| Compound | Space group | Theory | Remark | Bulk over shear modulus | Longitudinal sound speed [km/s] | Transverse sound speed [km/s] | Mean sound speed [km/s] | Debye temperature [K] | Minimum lattice thermal conductivity [W/(m K)] |
|---|---|---|---|---|---|---|---|---|---|
| Y8CuTe4Se3 | R-3m, No. 166 | r2SCAN+rVV10 | metallic, and in good metals electrons carry most of the heat | 1.80 | 4.43 | 2.50 | 2.78 | 278 | 0.59 |
| Mg2Ag3Al | Cmmm | DFT (r2SCAN) | metallic, and in good metals electrons carry most of the heat | 2.29 | 4.49 | 2.36 | 2.64 | 304 | 0.77 |
| Y4SnCBi | Cmcm | DFT (r2SCAN) | metallic, and in good metals electrons carry most of the heat | 1.73 | 4.43 | 2.53 | 2.81 | 281 | 0.59 |
| AuAsTe2 | P2 | r2SCAN+rVV10 | - | 3.31 | 2.30 | 1.07 | 1.20 | 115 | 0.26 |
| intermetallic Sr4Cu3Ga | Pmm2, No. 25 | DFT (r2SCAN) | metallic, and in good metals electrons carry most of the heat | 2.43 | 3.20 | 1.65 | 1.85 | 179 | 0.38 |
| intermetallic Ba2IrAuZn6 | Fm-3m, No. 225 | DFT (r2SCAN) | metallic, and in good metals electrons carry most of the heat | 2.36 | 3.77 | 1.96 | 2.19 | 228 | 0.52 |
| CsPbBrCl2 | P4/mbm, No. 127 | r2SCAN+rVV10 | - | 2.52 | 2.86 | 1.45 | 1.63 | 147 | 0.30 |
| TlCuHfS3 (thallium copper hafnium sulfide) | Cmcm, No. 63 | DFT (r2SCAN) | - | 1.70 | 3.50 | 2.01 | 2.23 | 239 | 0.54 |
| intermetallic Sr2Pt4Al5 | Fmmm, No. 69 | DFT (r2SCAN) | metallic, and in good metals electrons carry most of the heat | 3.32 | 3.83 | 1.78 | 2.00 | 216 | 0.54 |
| HoIr2Si2 (holmium iridium silicide) | I4/mmm, No. 139 | DFT (r2SCAN) | metallic, and in good metals electrons carry most of the heat | 1.68 | 5.29 | 3.05 | 3.39 | 398 | 0.99 |
| PbVO3Cl | Pnma | r2SCAN+rVV10 | - | 2.25 | 3.60 | 1.91 | 2.13 | 254 | 0.66 |
| α-Bi2O2(SeO3) | - | r2SCAN+rVV10 | - | 2.02 | 3.33 | 1.82 | 2.03 | 241 | 0.62 |